crystal	symmetry	case	theory	result
C14H18Fe	P-1	-	HSE06	calculated bandgap 2.50 eV
TiVO3	R-3	-	r2SCAN	bulk elastic modulus 205 GPa
Ra2ScOsO6	Fm-3m	-	r2SCAN	mean Bader atomic volume of radium 23.4 Å^3; mean Bader atomic volume of scandium 8.5 Å^3; mean Bader atomic volume of osmium 10.7 Å^3; mean Bader atomic volume of oxygen 12.4 Å^3
C6H2O2N2Cl2	P-1	-	r2SCAN+rVV10	stiffness matrix element C11 16.0 GPa; stiffness matrix element C12 12.0 GPa; stiffness matrix element C13 4.2 GPa; stiffness matrix element C22 24.7 GPa; stiffness matrix element C23 7.8 GPa; stiffness matrix element C33 42.0 GPa
Sc6PdCu2	Immm	-	r2SCAN	nearest-neighbour spacing d(Cu–Cu) 2.30 Å; minimum scandium–copper bond distance d_min 2.63 Å; minimum scandium–palladium bond distance d_min 2.81 Å
TiWS2Te2	P-6m2	uniaxially strained by +1% along [11-20]	rVV10	lowest Γ-point phonon frequency excluding acoustic modes (imaginary reported as negative) 28.20 cm^-1
V7Mn6Fe2(001)	P4/mmm	-	r2SCAN	specific surface energy 2.73 J/m2
Cs3Rb3MgCl8	R-3m	-	r2SCAN+rVV10	absolute value of the nuclear quadrupole coupling constant of rubidium 15.2 MHz; highest Rb NQR frequency 7.93 MHz; electric field gradient Vzz at Mg 0.049 ×10²¹ V/m²; quadrupole asymmetry parameter for magnesium 0.00; absolute value of the nuclear quadrupole coupling constant of magnesium 0.235 MHz; highest Mg NQR frequency 0.070 MHz